DFT results

[DFT-r2SCAN] Ba3ZrF10 (Cmcm): mean on site force constant (Ba) = 107 N/m, mean on site force constant (Zr) = 444 N/m, mean on site force constant (F) = 93 N/m
[optB86b-vdW] Sr2H2Te (P-3m1, no. 164): volume = 25 Å³ per atom
[DFT-r2SCAN] MgAg2Cu (I4/mmm, no. 139), -1.2% biaxial strain in the (110) plane: lattice constant a = 4.061 Å, lattice constant c = 7.664 Å, density = 7.981 g/cm³, mean distance to the nearest neighbour = 2.792 Å, shortest distance from Mg to its first shell of neighbours = 2.792 Å, longest distance from Mg to its first shell of neighbours = 2.906 Å
[r2SCAN with HSE06 band edges] α-PbO2-type GeO2, As(Ge) defect, in the growth that favours it most (remark: further charges may be stable): formation energy with Fermi level at valence band top (charge +1) = -2.22 eV, formation energy with Fermi level at valence band top (charge -1) = 5.63 eV
[DFT-r2SCAN] Ti2VAuC (P4/mmm, no. 123): permittivity at 633 nm (ε1) = 8.8, permittivity at 633 nm (ε2) = 23
[r2SCAN+rVV10] C16H6O8Pb2 (C2/m, no. 12): bulk over shear modulus = 2.44, longitudinal sound speed = 3.84 km/s, transverse sound speed = 1.98 km/s, mean sound speed = 2.21 km/s, Debye temperature = 298 K, minimum lattice thermal conductivity = 0.88 W/(m K)
[sX-LDA] Ga4NP3 (P3m1): calculated band gap = 0.0 eV
[DFT-r2SCAN] La2Co2Cu (Immm, no. 71): field gradient Vzz (La) = 9.88 ×10²¹ V/m², field gradient's asymmetry (La) = 0.59, quadrupole coupling size (La) = 49.2 MHz, highest NQR line (La) = 10.2 MHz, field gradient Vzz (Co) = -2.78 ×10²¹ V/m², field gradient's asymmetry (Co) = 0.50